{"compound": "tetragonal Tl₅Sb₄Bi", "space_group": "I4̄m2, No. 119", "method": "PET-OMAD-S (machine-learned potential)", "volume of the unit cell (Z = 2) [Å³]": 746.2, "volume per atom [Å³]": 37.31}
{"compound": "orthorhombic Si₃GeO₈", "space_group": "Cmmm, No. 65", "method": "MACE-MPA-0 (machine-learned potential)", "volume of the unit cell (24 atoms) [Å³]": 203.7, "volume per atom [Å³]": 8.487}
{"compound": "Cr2WO6", "space_group": "Pbcn", "method": "r2SCAN+U", "volume of the unit cell [Å³]": 375.5, "number of atoms in the cell": 36}
{"compound": "monoclinic MoPbBa₂O₆", "space_group": "C2/m, No. 12", "method": "DFT-PBEsol", "volume of the unit cell [Å³]": 315.5, "number of atoms in the cell": 20, "volume per atom [Å³]": 15.78}
{"compound": "BaBe2Sb2", "space_group": "I4/mmm", "method": "DFT-PBEsol", "volume of the unit cell [Å³]": 235.0, "number of atoms in the cell": 10, "volume per atom [Å³]": 23.50}
{"compound": "Na4EuGe2Te6", "space_group": "C2", "method": "r2SCAN+rVV10", "volume of the unit cell [Å³]": 812.2, "number of atoms in the cell": 26, "volume per atom [Å³]": 31.24}
{"compound": "hexagonal InAg₂", "space_group": "P6₃/mmc, No. 194", "method": "DFT-PBE", "volume of the unit cell (6 atoms) [Å³]": 118.6}
{"compound": "InAuPdSn", "space_group": "P3m1", "method": "DFT-PBE", "volume of the unit cell [Å³]": 87.49, "number of atoms in the cell": 4}
{"compound": "orthorhombic CuPt₅", "space_group": "Amm2, No. 38", "method": "DFT-HSE06", "volume of the unit cell (Z = 2) [Å³]": 177.3}
{"compound": "rhombohedral Al₂InZnY₄", "space_group": "R3̄m, No. 166", "method": "DFT-r2SCAN", "volume of the unit cell (hexagonal axes, 24 atoms) [Å³]": 577.2}
{"compound": "L12 FePt3", "space_group": "Pm-3m", "method": "DFT-r2SCAN", "remark": "not the ground state", "volume of the unit cell [Å³]": 58.94, "number of atoms in the cell": 4}
{"compound": "CeLiCs₂Br₆ elpasolite", "method": "r2SCAN+U", "volume of the unit cell (Z = 4) [Å³]": 1434}
{"compound": "tetragonal TaBaNS₂", "space_group": "P4mm, No. 99", "method": "r2SCAN+rVV10", "volume of the unit cell (5 atoms) [Å³]": 102.7, "volume per atom [Å³]": 20.54}
{"compound": "trigonal AlInScN₃", "space_group": "P3m1, No. 156", "method": "DFT-HSE06", "volume of the unit cell [Å³]": 64.24, "number of atoms in the cell": 6}
{"compound": "Sc3IrAl3Si2", "space_group": "P-62m", "method": "DFT-r2SCAN", "volume of the unit cell [Å³]": 153.5, "number of atoms in the cell": 9, "volume per atom [Å³]": 17.05}
{"compound": "cubic IrNiHf₂", "space_group": "Fm3̄m, No. 225", "method": "DFT-PBEsol", "volume of the unit cell [Å³]": 261.9, "number of atoms in the cell": 16}
{"compound": "monoclinic CrMn₂O₄", "space_group": "C2/c, No. 15", "method": "DFT-HSE06", "volume of the unit cell [Å³]": 304.4, "number of atoms in the cell": 28}
{"compound": "hexagonal OsTaSi", "space_group": "P6̄2m, No. 189", "method": "DFT-r2SCAN", "volume of the unit cell [Å³]": 132.8, "number of formula units Z": 3, "volume per atom [Å³]": 14.75}
{"compound": "YNi2Ge2", "space_group": "I4/mmm", "method": "DFT-PBE", "volume of the unit cell (10 atoms) [Å³]": 162.9, "volume per atom [Å³]": 16.29}
{"compound": "tetragonal NbCaNO₂", "space_group": "I4cm, No. 108", "method": "SevenNet-0 (machine-learned potential)", "volume of the unit cell [Å³]": 255.2, "number of formula units Z": 4}
{"compound": "trigonal Mo₂SSe₃", "space_group": "P3m1, No. 156", "method": "PBE+D3(BJ)", "volume of the unit cell [Å³]": 228.4, "number of atoms in the cell": 12, "volume per atom [Å³]": 19.03}
{"compound": "SrTiO3", "space_group": "R3m", "method": "rigid-ion Morse (force field)", "remark": "doubtful", "volume of the unit cell (hexagonal axes, 15 atoms) [Å³]": 181.1}
{"compound": "rhombohedral CdPbS₂", "space_group": "R3̄m, No. 166", "method": "DFT-PBEsol", "volume of the unit cell (hexagonal axes, 12 atoms) [Å³]": 270.9, "volume per atom [Å³]": 22.57}
{"compound": "rhombohedral Ga₄Ir₂Mn", "space_group": "R3̄m, No. 166", "method": "DFT-r2SCAN", "volume of the unit cell (hexagonal axes) [Å³]": 318.4, "number of formula units Z": 3}
{"compound": "rhombohedral Sn₅As₆", "space_group": "R3̄m, No. 166", "method": "DFT-r2SCAN", "volume of the unit cell (hexagonal axes, Z = 3) [Å³]": 798.3}
{"compound": "orthorhombic In₃PAsSb", "space_group": "Imm2, No. 44", "method": "optB88-vdW", "volume of the unit cell [Å³]": 373.5, "number of atoms in the cell": 12}
{"compound": "tetragonal Sn₂Pd₉Nb", "space_group": "P4/mmm, No. 123", "method": "DFT-r2SCAN", "volume of the unit cell [Å³]": 189.2, "number of atoms in the cell": 12}
{"compound": "monoclinic Ni₂Fe₂SiP", "space_group": "P2₁/m, No. 11", "method": "DFT-r2SCAN", "volume of the unit cell [Å³]": 136.0, "number of formula units Z": 2, "volume per atom [Å³]": 11.33}
{"compound": "tetragonal SnSi₃", "space_group": "P4̄m2, No. 115", "method": "DFT-r2SCAN", "volume of the unit cell [Å³]": 93.54, "number of formula units Z": 1}
{"compound": "LiTa3Os4", "space_group": "P4/mmm", "method": "DFT-r2SCAN", "volume of the unit cell [Å³]": 121.5, "number of formula units Z": 1}
{"compound": "Ta2PdSi", "space_group": "I4/mcm", "method": "DFT-PBE", "volume of the unit cell [Å³]": 517.8, "number of atoms in the cell": 32}
{"compound": "monoclinic strontium hydroxide bromide", "space_group": "C2/m, No. 12", "method": "DFT-r2SCAN", "volume of the unit cell (Z = 4) [Å³]": 332.3, "volume per atom [Å³]": 20.77}